With vdW-DF-cx, we obtain for BiSbTe3 (R3m) a calculated band gap of the free-standing monolayer of 0.80 eV.